{"formula": "NbCrCN", "sg": "P4/mmm, No. 123", "xc": "SevenNet-l3i5 (machine-learned potential)", "unit-cell volume [Å³]": 40.74, "number of formula units Z": 1, "volume per atom [Å³]": 10.18}
{"formula": "NbZr5C5", "sg": "C2/m, No. 12", "xc": "PET-OMAD-S (machine-learned potential)", "unit-cell volume [Å³]": 296.6, "number of formula units Z": 2}
{"formula": "TiZr", "sg": "C2/m, No. 12", "xc": "MACE-MPA-0 (machine-learned potential)", "unit-cell volume [Å³]": 162.4, "number of formula units Z": 4, "volume per atom [Å³]": 20.29}
{"formula": "tristrontium magnesium disilicate", "sg": "C2/c, No. 15", "xc": "r2SCAN meta-GGA", "unit-cell volume (Z = 4) [Å³]": 715.7}